DFT results

At the r2SCAN level, MnFe₂SnN [P4/mmm] shows an E_above_hull of 165 meV/atom, an E_coh of 4.19 eV per atom, a Fermi-level density of states of 0.42 per eV per atom, a γ_band of 4.95 mJ/(mol K²), a density of 7.84 g/cm^3 and a spin-orbit-corrected formation energy per atom of -0.069 eV per atom.
At the r2SCAN level, La₃Y [C2/m] shows an E_above_hull of 19 meV/atom, an E_coh of 3.96 eV per atom, a Fermi-level density of states of 1.31 per eV per atom, a γ_band of 12.40 mJ/(mol K²) and a density of 5.76 g/cm^3.
At the PBEsol+DMFT level, Ni4ZnGaN2 [P-6m2] shows an electronic heat capacity coefficient of 21.328 mJ/(mol K²).
At the r2SCAN+rVV10 level, InSbS [C2/m] shows a vibrational entropy at 50 K of 21.3 J/(mol K), a vibrational entropy at 100 K of 48.6 J/(mol K), a vibrational entropy at 200 K of 89.7 J/(mol K), a vibrational entropy at 298 K of 117.0 J/(mol K), a vibrational entropy at 600 K of 167.7 J/(mol K) and a vibrational entropy at 1000 K of 205.5 J/(mol K).